DFT results

r²SCAN + spin-orbit coupling predicts that holes in lanthanum magnesium platinum oxide (La2MgPtO6) (space group R-3) has a peak relaxation-time-normalized power factor at 300 K of 13 ×10¹⁰ W/(m K² s), a peak relaxation-time-normalized power factor at 600 K of 16 ×10¹⁰ W/(m K² s) and a peak relaxation-time-normalized power factor at 900 K of 14 ×10¹⁰ W/(m K² s).

r²SCAN + spin-orbit coupling predicts that holes in strontium niobium nitride (Sr2NbN3) (space group C2/c) has a peak relaxation-time-normalized power factor at 300 K of 10 ×10¹⁰ W/(m K² s), a peak relaxation-time-normalized power factor at 600 K of 16 ×10¹⁰ W/(m K² s) and a peak relaxation-time-normalized power factor at 900 K of 19 ×10¹⁰ W/(m K² s).

r²SCAN + spin-orbit coupling predicts that holes in trirutile Bi2MgO6 (remark: The undoped crystal's own electrons and holes change the coefficient by 10 μV/K or more up to 10¹⁹ per cm³ at 300 K, up to 10²⁰ at 600 K and up to 10²⁰ at 900 K, and the second set's often at heavier doping and lower temperature too. Those values, of which some even have their sign reversed, hang on the gap, and on giving electrons and holes the same relaxation time. r2SCAN usually makes a gap too narrow. HSE06 gives these bands a gap of 1.09 eV) has a peak relaxation-time-normalized power factor at 600 K of 13 ×10¹⁰ W/(m K² s) and a peak relaxation-time-normalized power factor at 900 K of 20 ×10¹⁰ W/(m K² s).

r²SCAN + spin-orbit coupling gives electrons in ZnBe3Se4 (space group P-43m) a peak relaxation-time-normalized power factor at 300 K of 9.7 ×10¹⁰ W/(m K² s), a peak relaxation-time-normalized power factor at 600 K of 26 ×10¹⁰ W/(m K² s) and a peak relaxation-time-normalized power factor at 900 K of 48 ×10¹⁰ W/(m K² s).

HSE06 + spin-orbit coupling gives holes in Li1 O6 Sb1 Sr3 (space group R-3c) a peak relaxation-time-normalized power factor at 300 K of 15 ×10¹⁰ W/(m K² s), a peak relaxation-time-normalized power factor at 600 K of 26 ×10¹⁰ W/(m K² s) and a peak relaxation-time-normalized power factor at 900 K of 29 ×10¹⁰ W/(m K² s).

r²SCAN + spin-orbit coupling gives electrons in strontium titanium oxide (SrTiO3) (space group P2_1/m) (remark: The electrons are so heavy that they may hop rather than move in bands, which the calculation assumes) a peak relaxation-time-normalized power factor at 300 K of 7.2 ×10¹⁰ W/(m K² s), a peak relaxation-time-normalized power factor at 600 K of 9.0 ×10¹⁰ W/(m K² s) and a peak relaxation-time-normalized power factor at 900 K of 9.1 ×10¹⁰ W/(m K² s).

HSE06 + spin-orbit coupling predicts that holes in Bi-I has a maximum PF/τ at 300 K with a Seebeck coefficient of at least 100 μV/K in magnitude of 53 ×10¹⁰ W/(m K² s).

r²SCAN + spin-orbit coupling predicts that holes in SrBiCuSe3 (space group P21/m) (remark: The undoped crystal's own electrons and holes change the coefficient by 10 μV/K or more up to 10¹⁸ per cm³ at 300 K, up to 10¹⁹ at 600 K and up to 10²⁰ at 900 K, and the second set's often at heavier doping and lower temperature too. Those values, of which some even have their sign reversed, hang on the gap, and on giving electrons and holes the same relaxation time. r2SCAN usually makes a gap too narrow. HSE06 gives these bands a gap of 0.93 eV) has a peak relaxation-time-normalized power factor at 300 K of 13 ×10¹⁰ W/(m K² s), a peak relaxation-time-normalized power factor at 600 K of 15 ×10¹⁰ W/(m K² s) and a peak relaxation-time-normalized power factor at 900 K of 15 ×10¹⁰ W/(m K² s).

r²SCAN + spin-orbit coupling gives holes in tin niobium sulfide (SnNb3S6) (space group P6_3/mcm) (remark: The undoped crystal's own electrons and holes change the coefficient by 10 μV/K or more up to 10²¹ per cm³ at 300 K, up to 10²¹ at 600 K and up to 10²¹ at 900 K, and the second set's often at heavier doping and lower temperature too. Those values hang on the overlap, and on giving electrons and holes the same relaxation time. r2SCAN can close a real gap. HSE06 gives these bands no gap) a peak relaxation-time-normalized power factor at 300 K of 2.0 ×10¹⁰ W/(m K² s), a peak relaxation-time-normalized power factor at 600 K of 7.7 ×10¹⁰ W/(m K² s) and a peak relaxation-time-normalized power factor at 900 K of 15 ×10¹⁰ W/(m K² s).

r²SCAN + spin-orbit coupling gives electrons in Ba1 Nb1 O6 Sr1 Y1 (space group P-1) a peak relaxation-time-normalized power factor at 300 K of 21 ×10¹⁰ W/(m K² s), a peak relaxation-time-normalized power factor at 600 K of 54 ×10¹⁰ W/(m K² s) and a peak relaxation-time-normalized power factor at 900 K of 80 ×10¹⁰ W/(m K² s).

r²SCAN + spin-orbit coupling predicts that electrons in AgAlSnS4 (space group Imma) (remark: The undoped crystal's own electrons and holes change the coefficient by 10 μV/K or more up to 10¹⁸ per cm³ at 900 K, and the second set's often at heavier doping and lower temperature too. Those values hang on the gap, and on giving electrons and holes the same relaxation time. r2SCAN usually makes a gap too narrow. HSE06 gives these bands a gap of 1.41 eV) has a peak relaxation-time-normalized power factor at 300 K of 4.3 ×10¹⁰ W/(m K² s), a peak relaxation-time-normalized power factor at 600 K of 15 ×10¹⁰ W/(m K² s) and a peak relaxation-time-normalized power factor at 900 K of 28 ×10¹⁰ W/(m K² s).

r²SCAN + spin-orbit coupling gives electrons in C6H3Li2N3O7 (space group P2_1) a peak relaxation-time-normalized power factor at 300 K of 6.7 ×10¹⁰ W/(m K² s), a peak relaxation-time-normalized power factor at 600 K of 8.8 ×10¹⁰ W/(m K² s) and a peak relaxation-time-normalized power factor at 900 K of 8.4 ×10¹⁰ W/(m K² s).

HSE06 + spin-orbit coupling predicts that holes in silver scandium hafnium sulfide (AgScHfS4) (space group Imma) has a maximum PF/τ at 300 K with a Seebeck coefficient of at least 100 μV/K in magnitude of 8.6 ×10¹⁰ W/(m K² s).

HSE06 + spin-orbit coupling predicts that electrons in Ca4 Ge1 P4 (space group P4_2/nmc) has a peak relaxation-time-normalized power factor at 300 K of 3.1 ×10¹⁰ W/(m K² s), a peak relaxation-time-normalized power factor at 600 K of 8.4 ×10¹⁰ W/(m K² s) and a peak relaxation-time-normalized power factor at 900 K of 15 ×10¹⁰ W/(m K² s).

HSE06 + spin-orbit coupling gives electrons in B3 Ca4 La1 O10 (space group Cm) a peak relaxation-time-normalized power factor at 300 K of 6.1 ×10¹⁰ W/(m K² s), a peak relaxation-time-normalized power factor at 600 K of 14 ×10¹⁰ W/(m K² s) and a peak relaxation-time-normalized power factor at 900 K of 21 ×10¹⁰ W/(m K² s).

r²SCAN + spin-orbit coupling predicts that holes in C6H10CdCl4N2 (space group P2_1/c) has a maximum PF/τ at 300 K with a Seebeck coefficient of at least 100 μV/K in magnitude of 6.8 ×10¹⁰ W/(m K² s).